Simulation summary

SevenNet-0 (machine-learned potential) run on spinel Ni3O4 finished: unit cell volume (56 atoms) = 584.7 Å³